{"formula": "In₃SeS₃", "sg": "R3̄m", "xc": "r2SCAN+rVV10, for the best-conducting or the mean polarisation", "photon energy at which the imaginary part of the interband dielectric function reaches 1 (highest-conductivity polarization or polarization average) [eV]": 1.22}